Computed values

Task: estimate the r²SCAN shifted to the HSE06 gap result for Na2RuF6 (P42/mnm).
Answer: calculated blueshift of the absorption onset from the bandgap 0.82 eV, absorption threshold for vertical transitions at α = 10 μm⁻¹ 6.33 eV, optical absorption coefficient for vertical transitions at a wavelength of 589 nm 0.00 per μm and photovoltaic efficiency limit of a 0.5 μm film from direct optical transitions 1.0 %

Task: estimate the r²SCAN+rVV10 shifted to the HSE06 gap result for FrRbS2 (Imm2).
Answer: calculated blueshift of the absorption onset from the bandgap 0.37 eV, absorption threshold for vertical transitions at α = 10 μm⁻¹ 4.39 eV, optical absorption coefficient for vertical transitions at a wavelength of 589 nm 0.00 per μm and photovoltaic efficiency limit of a 0.5 μm film from direct optical transitions 4.6 %

Q: What does r²SCAN+rVV10 shifted to the HSE06 gap give for Cs2NbIBr5 (I4mm)?
A: The calculated blueshift of the absorption onset from the bandgap is 0.38 eV, the absorption threshold for vertical transitions at α = 10 μm⁻¹ is 1.63 eV, the optical absorption coefficient for vertical transitions at a wavelength of 589 nm is 0.00 per μm and the photovoltaic efficiency limit of a 0.5 μm film from direct optical transitions is 11.0 %.

Q: What does r²SCAN shifted to the HSE06 gap give for Ho2ReO5 (I4/m) (remark: 4f levels left out)?
A: The calculated blueshift of the absorption onset from the bandgap is 0.08 eV, the absorption threshold for vertical transitions at α = 10 μm⁻¹ is 3.73 eV, the optical absorption coefficient for vertical transitions at a wavelength of 589 nm is 1.7 per μm and the photovoltaic efficiency limit of a 0.5 μm film from direct optical transitions is 19.0 %.

Task: estimate the r²SCAN+rVV10 shifted to the HSE06 gap result for Na2NdAcTe4 (P2/m) (remark: 4f levels left out).
Answer: calculated blueshift of the absorption onset from the bandgap 0.71 eV, absorption threshold for vertical transitions at α = 10 μm⁻¹ 2.79 eV, optical absorption coefficient for vertical transitions at a wavelength of 589 nm 0.071 per μm and photovoltaic efficiency limit of a 0.5 μm film from direct optical transitions 8.7 %

Q: What does r²SCAN+rVV10 shifted to the HSE06 gap give for K2PbNp3S8 (R3m)?
A: The calculated blueshift of the absorption onset from the bandgap is 0.05 eV, the absorption threshold for vertical transitions at α = 10 μm⁻¹ is 2.73 eV, the optical absorption coefficient for vertical transitions at a wavelength of 589 nm is 0.00 per μm and the photovoltaic efficiency limit of a 0.5 μm film from direct optical transitions is 15.5 %.

Q: What does r²SCAN+rVV10 shifted to the HSE06 gap give for Cs2TeBr2F4 (I4/mmm)?
A: The calculated blueshift of the absorption onset from the bandgap is 0.00 eV, the absorption threshold for vertical transitions at α = 10 μm⁻¹ is 3.24 eV, the optical absorption coefficient for vertical transitions at a wavelength of 589 nm is 0.00 per μm and the photovoltaic efficiency limit of a 0.5 μm film from direct optical transitions is 2.6 %.

Task: estimate the r²SCAN+rVV10 shifted to the HSE06 gap result for SeBr3Cl (Pmn21).
Answer: calculated blueshift of the absorption onset from the bandgap 0.46 eV, absorption threshold for vertical transitions at α = 10 μm⁻¹ 2.75 eV, optical absorption coefficient for vertical transitions at a wavelength of 589 nm 0.00 per μm and photovoltaic efficiency limit of a 0.5 μm film from direct optical transitions 6.9 %

Q: What does r²SCAN shifted to the HSE06 gap give for MgZrN2 (R-3m)?
A: The calculated blueshift of the absorption onset from the bandgap is 1.14 eV, the absorption threshold for vertical transitions at α = 10 μm⁻¹ is 3.23 eV, the optical absorption coefficient for vertical transitions at a wavelength of 589 nm is 0.00 per μm and the photovoltaic efficiency limit of a 0.5 μm film from direct optical transitions is 1.7 %.

Task: estimate the r²SCAN+U shifted to the HSE06 gap result for TlCo(SO4)2 (C2/m).
Answer: calculated blueshift of the absorption onset from the bandgap 0.05 eV, absorption threshold for vertical transitions at α = 10 μm⁻¹ 2.55 eV, optical absorption coefficient for vertical transitions at a wavelength of 589 nm 0.00 per μm and photovoltaic efficiency limit of a 0.5 μm film from direct optical transitions 14.6 %

Task: estimate the r²SCAN+U shifted to the HSE06 gap result for Cd2Cr3O8 (P-1).
Answer: calculated blueshift of the absorption onset from the bandgap 0.07 eV, absorption threshold for vertical transitions at α = 10 μm⁻¹ 2.19 eV and photovoltaic efficiency limit of a 0.5 μm film from direct optical transitions 21.2 %

Q: What does r²SCAN+rVV10 shifted to the HSE06 gap give for Rb4Pr3NpS8 (R-3m) (remark: 4f levels left out)?
A: The calculated blueshift of the absorption onset from the bandgap is 0.06 eV, the optical absorption coefficient for vertical transitions at a wavelength of 589 nm is 3.0 per μm and the photovoltaic efficiency limit of a 0.5 μm film from direct optical transitions is 23.6 %.

Task: estimate the r²SCAN+rVV10 shifted to the HSE06 gap result for Au2SnS3 (Cmc21).
Answer: calculated blueshift of the absorption onset from the bandgap 0.52 eV, absorption threshold for vertical transitions at α = 10 μm⁻¹ 3.14 eV, optical absorption coefficient for vertical transitions at a wavelength of 589 nm 0.053 per μm and photovoltaic efficiency limit of a 0.5 μm film from direct optical transitions 10.4 %

Task: estimate the r²SCAN+rVV10 shifted to the HSE06 gap result for Sc2CF2 (R-3m).
Answer: calculated blueshift of the absorption onset from the bandgap 0.51 eV, absorption threshold for vertical transitions at α = 10 μm⁻¹ 2.36 eV, optical absorption coefficient for vertical transitions at a wavelength of 589 nm 0.00 per μm and photovoltaic efficiency limit of a 0.5 μm film from direct optical transitions 11.7 %

Q: What does r²SCAN+rVV10 shifted to the HSE06 gap give for ordered Cs0.5Rb0.5AsS2 (C2)?
A: The calculated blueshift of the absorption onset from the bandgap is 0.06 eV, the absorption threshold for vertical transitions at α = 10 μm⁻¹ is 3.27 eV, the optical absorption coefficient for vertical transitions at a wavelength of 589 nm is 0.00 per μm and the photovoltaic efficiency limit of a 0.5 μm film from direct optical transitions is 6.9 %.

Task: estimate the r²SCAN+rVV10 shifted to the HSE06 gap result for HgGeI4 (C2/m).
Answer: calculated blueshift of the absorption onset from the bandgap 0.65 eV, absorption threshold for vertical transitions at α = 10 μm⁻¹ 2.52 eV, optical absorption coefficient for vertical transitions at a wavelength of 589 nm 0.00 per μm and photovoltaic efficiency limit of a 0.5 μm film from direct optical transitions 11.4 %

Q: What does r²SCAN+rVV10 shifted to the HSE06 gap give for ordered CsLaTe1.5S0.5 (P3m1)?
A: The calculated blueshift of the absorption onset from the bandgap is 0.51 eV, the absorption threshold for vertical transitions at α = 10 μm⁻¹ is 2.90 eV, the optical absorption coefficient for vertical transitions at a wavelength of 589 nm is 0.00 per μm and the photovoltaic efficiency limit of a 0.5 μm film from direct optical transitions is 7.5 %.

Q: What does r²SCAN+rVV10 shifted to the HSE06 gap give for LaAuOSe (P21)?
A: The calculated blueshift of the absorption onset from the bandgap is 0.09 eV, the absorption threshold for vertical transitions at α = 10 μm⁻¹ is 2.67 eV, the optical absorption coefficient for vertical transitions at a wavelength of 589 nm is 0.00 per μm and the photovoltaic efficiency limit of a 0.5 μm film from direct optical transitions is 17.8 %.

Task: estimate the r²SCAN shifted to the HSE06 gap + spin-orbit coupling result for AcMgPbI (R-3m).
Answer: calculated blueshift of the absorption onset from the bandgap 0.56 eV, absorption threshold for vertical transitions at α = 10 μm⁻¹ 1.44 eV, optical absorption coefficient for vertical transitions at a wavelength of 589 nm 32 per μm and photovoltaic efficiency limit of a 0.5 μm film from direct optical transitions 13.3 %

Task: estimate the r²SCAN+U shifted to the HSE06 gap result for Ag2CuCoO4 (P2/m).
Answer: calculated blueshift of the absorption onset from the bandgap 0.95 eV, absorption threshold for vertical transitions at α = 10 μm⁻¹ 2.43 eV, optical absorption coefficient for vertical transitions at a wavelength of 589 nm 0.49 per μm and photovoltaic efficiency limit of a 0.5 μm film from direct optical transitions 11.4 %

Q: What does r²SCAN shifted to the HSE06 gap give for BaAu2GeS4 (C2221)?
A: The calculated blueshift of the absorption onset from the bandgap is 0.34 eV, the absorption threshold for vertical transitions at α = 10 μm⁻¹ is 3.03 eV, the optical absorption coefficient for vertical transitions at a wavelength of 589 nm is 1.1 per μm and the photovoltaic efficiency limit of a 0.5 μm film from direct optical transitions is 16.2 %.

Task: estimate the r²SCAN+U+rVV10 shifted to the HSE06 gap result for TiI2Cl (Cmcm).
Answer: calculated blueshift of the absorption onset from the bandgap 0.17 eV, absorption threshold for vertical transitions at α = 10 μm⁻¹ 2.93 eV, optical absorption coefficient for vertical transitions at a wavelength of 589 nm 0.00 per μm and photovoltaic efficiency limit of a 0.5 μm film from direct optical transitions 13.3 %

Q: What does r²SCAN+rVV10 shifted to the HSE06 gap give for PTeS3 (P21/c)?
A: The calculated blueshift of the absorption onset from the bandgap is 0.18 eV, the absorption threshold for vertical transitions at α = 10 μm⁻¹ is 2.70 eV, the optical absorption coefficient for vertical transitions at a wavelength of 589 nm is 6.2 per μm and the photovoltaic efficiency limit of a 0.5 μm film from direct optical transitions is 21.6 %.

Task: estimate the r²SCAN shifted to the HSE06 gap + spin-orbit coupling result for Cs2RbAu3 (P4/mmm).
Answer: calculated blueshift of the absorption onset from the bandgap 0.73 eV, absorption threshold for vertical transitions at α = 10 μm⁻¹ 2.13 eV, optical absorption coefficient for vertical transitions at a wavelength of 589 nm 9.2 per μm and photovoltaic efficiency limit of a 0.5 μm film from direct optical transitions 13.7 %

Q: What does r²SCAN+rVV10 shifted to the HSE06 gap give for C15H11ClN4 (P-1)?
A: The calculated blueshift of the absorption onset from the bandgap is 0.02 eV, the absorption threshold for vertical transitions at α = 10 μm⁻¹ is 2.84 eV, the optical absorption coefficient for vertical transitions at a wavelength of 589 nm is 0.00 per μm and the photovoltaic efficiency limit of a 0.5 μm film from direct optical transitions is 6.5 %.

Q: What does r²SCAN+rVV10 shifted to the HSE06 gap give for Nb3TeBr4Cl3 (P3m1)?
A: The calculated blueshift of the absorption onset from the bandgap is 0.00 eV, the absorption threshold for vertical transitions at α = 10 μm⁻¹ is 1.91 eV, the optical absorption coefficient for vertical transitions at a wavelength of 589 nm is 4.3 per μm and the photovoltaic efficiency limit of a 0.5 μm film from direct optical transitions is 26.5 %.

Task: estimate the r²SCAN+rVV10 shifted to the HSE06 gap result for FeSc7Br12 (R-3).
Answer: calculated blueshift of the absorption onset from the bandgap 0.11 eV, optical absorption coefficient for vertical transitions at a wavelength of 589 nm 8.4 per μm and photovoltaic efficiency limit of a 0.5 μm film from direct optical transitions 9.7 %

Q: What does r²SCAN+U shifted to the HSE06 gap give for Na2Ni5O10 (P-1)?
A: The calculated blueshift of the absorption onset from the bandgap is 0.03 eV, the absorption threshold for vertical transitions at α = 10 μm⁻¹ is 2.05 eV and the photovoltaic efficiency limit of a 0.5 μm film from direct optical transitions is 22.7 %.

Task: estimate the r²SCAN shifted to the HSE06 gap result for Bi5Os2O12 (C2/m).
Answer: calculated blueshift of the absorption onset from the bandgap 0.15 eV, absorption threshold for vertical transitions at α = 10 μm⁻¹ 1.42 eV, optical absorption coefficient for vertical transitions at a wavelength of 589 nm 14 per μm and photovoltaic efficiency limit of a 0.5 μm film from direct optical transitions 24.9 %

Task: estimate the r²SCAN shifted to the HSE06 gap result for Ge7Si25 (P1).
Answer: calculated blueshift of the absorption onset from the bandgap 1.45 eV, absorption threshold for vertical transitions at α = 10 μm⁻¹ 3.05 eV, optical absorption coefficient for vertical transitions at a wavelength of 589 nm 0.31 per μm and photovoltaic efficiency limit of a 0.5 μm film from direct optical transitions 6.9 %

Q: What does r²SCAN+rVV10 shifted to the HSE06 gap give for Nb2Te6I (P21/c)?
A: The calculated blueshift of the absorption onset from the bandgap is 0.07 eV, the absorption threshold for vertical transitions at α = 10 μm⁻¹ is 1.27 eV, the optical absorption coefficient for vertical transitions at a wavelength of 589 nm is 28 per μm and the photovoltaic efficiency limit of a 0.5 μm film from direct optical transitions is 30.2 %.

Q: What does r²SCAN+rVV10 shifted to the HSE06 gap give for C19H13BF2N2O2 (Cc)?
A: The calculated blueshift of the absorption onset from the bandgap is 0.02 eV, the absorption threshold for vertical transitions at α = 10 μm⁻¹ is 2.38 eV, the optical absorption coefficient for vertical transitions at a wavelength of 589 nm is 0.00 per μm and the photovoltaic efficiency limit of a 0.5 μm film from direct optical transitions is 14.6 %.